DFT results

1. Sn<sub>3</sub>YLa<sub>4</sub> (I4/mcm, #140): r²SCAN electrons per atom (filled shells, Sn 5s) 1.3, band centre from the Fermi level (filled shells, Sn 5s) -7.20 eV, electrons per atom (filled shells, Sn 5p) 3.0, band centre from the Fermi level (filled shells, Sn 5p) -1.88 eV